formula  symmetry  case  experimental value  method  remark  result
LaMgInGe2  P3m1, #156  -  -  r²SCAN + spin-orbit coupling  -  r2SCAN Eg w/ SOC 0.00 eV
Nb2Be17  R-3m, #166  -  band gap = 0 eV (rhombohedral, a metal, no gap)  r²SCAN  -  calculated Eg 0.00 eV
Y3Sc2Cu3  Immm, #71  -  -  r²SCAN  -  second-order elastic constant C11 117 GPa; second-order elastic constant C12 43.8 GPa; second-order elastic constant C13 49.3 GPa; second-order elastic constant C22 114 GPa; second-order elastic constant C23 36.1 GPa; second-order elastic constant C33 119 GPa
Al2Se3  Imm2  -  -  TASK  -  average electron effective mass 0.37 m₀
GaSnTaO6  P-31c, #163  -  -  HSE06  -  calculated Eg 4.53 eV
SrC8  P6/mmm, #191  -  -  r²SCAN  -  R(450 nm) 50 %; R(550 nm) 55 %; R(633 nm) 61 %; R(650 nm) 63 %
BiB2O4F  P32  B vacancy, site 3a at 0.02 0.4 0.45, in the growth that favours it most  -  r²SCAN with HSE06 band edges  further charges may be stable  defect formation energy E^f for a mid-gap Fermi level 2.07 eV
La2Bi  I4/mmm  -  -  r²SCAN+rVV10  -  La-projected mean phonon frequency 85 cm^-1; Bi-projected mean phonon frequency 78 cm^-1
Na2BeSiSe4  I-4  -  -  r²SCAN  -  in-plane (ab) hole effective mass 1.0 m₀; hole effective mass along the c axis 0.42 m₀
VFeRuAl  F-43m, #216  -  -  r²SCAN  -  bulk modulus B0 245 GPa
LaZn2Ga  P63/mmc  -  -  r²SCAN  -  partial DOS of La 5d states at EF per eV and La atom 0.37; partial DOS of La 4f states at EF per eV and La atom 0.072; partial DOS of Zn 3d states at EF per eV and Zn atom 0.006; partial DOS of Ga 4s states at EF per eV and Ga atom 0.048; partial DOS of Ga 4p states at EF per eV and Ga atom 0.17
Mg2Ag3Au4  C2/m, #12  -  -  r²SCAN  -  Fermi-level DOS including spin-orbit effects 0.24 per eV per atom
KCu2TaSe4  Ama2, #40  -  -  r²SCAN + spin-orbit coupling  -  magnitude of the valence-band spin splitting 0.00 meV; conduction-electron spin splitting 22 meV
BaMg4Ag2  P4_2/mnm, #136  -  -  r²SCAN  -  shortest Mg–Ag distance 2.88 Å; shortest Ba–Ag distance 3.36 Å
InCrS2  Cm  -  -  r²SCAN  -  second-order elastic constant C11 25.1 GPa; second-order elastic constant C12 8.8 GPa; second-order elastic constant C13 10.4 GPa; second-order elastic constant C22 103 GPa; second-order elastic constant C23 22.7 GPa; second-order elastic constant C33 85.4 GPa
Ni6Zn5Sn  Cmmm, #65  -  -  r²SCAN  -  enthalpy of formation -0.21 eV/atom